First-principles data

crystal	symmetry	theory	electron DOS effective mass [mₑ]	300 K effective density of conduction-band states NC [cm⁻³]	gap to the next-higher conduction band in the same spin channel [eV]	exchange splitting between the conduction band minima of the two spin channels [eV]	hole effective mass mh* [mₑ]	valence-band density-of-states effective mass [mₑ]
PuTlSbO6	Cm, #8	r²SCAN	7.9	5.6e+20	0.00	0.52	13	6.7